DFT results

* YEuGe2O7 (space group C2): r²SCAN me* at 21° from the ab-plane normal 10 mₑ, effective mass of electrons along the crystallographic b axis 15 mₑ